Computed values

When D019 MoCo3 is calculated with DFT-PBEsol, the density of electronic states g(E) within roughly 0.4 eV on either side of the Fermi level is 0.907 states/eV per atom, the spin polarization ratio near the Fermi energy is -1.31 % and the highest spin moment of any atom is 0.321 μB. When orthorhombic MoO3(100) on an orthorhombic P(010) substrate is calculated with r²SCAN+rVV10 with HSE06 band edges, the valence band offset Ev(MoO3) − Ev(P) is -3.15 eV and the conduction band offset Ec(MoO3) − Ec(P) is -0.341 eV. We ran DFT-r2SCAN on ScTi2Ir9 (space group P4/mmm) and found that its unscreened Drude plasma frequency ħω_p is 5.62 eV, its lowest bare plasma energy over all polarisations is 5.17 eV, its solar absorptance αs (opaque) is 36 %, its visible light transmittance of a 10 nm film is 11 %, its bandwidth of hyperbolic dispersion is 0.00 eV and its average interband dielectric loss factor ε″ over the 800–2500 nm band is 41. When ScGaWO6 (space group P-31c, trigonal) is calculated with DFT-HSE06, the ΔHf is -2.4 eV per atom. We ran DFT-r2SCAN on ThZn4Ga3 (space group P4/mmm, tetragonal) and found that its ΔHf is -0.3 eV per atom. When electrons in GaAlSb2 (space group P-4m2) is calculated with PBEsol on HSE06 bands with spin–orbit coupling, the drift mobility along the a axis at 300 K is 3600 cm² V⁻¹ s⁻¹ and the drift mobility along the c axis at 300 K is 4100 cm² V⁻¹ s⁻¹. When a dysprosium dopant on a lithium site in LiNbCl6 (space group R-3, rhombohedral) is calculated with DD-RSH-CAM (remark: further charges may be stable; The perfect crystal gains by a distortion that a defect or a carrier set off in another calculation, so it is probably unstable at 0 K, and these numbers are for the undistorted form; 4f levels left out), the (2+/+) charge transition level above the VBM is 3.10 eV and the (2+/+) charge transition level below the CBM is 1.16 eV. When a random alloy of Hf0.857Pt0.143Se2 (space group P-3m1) is calculated with r²SCAN+rVV10, the mean atomic volume is 25 A^3/atom.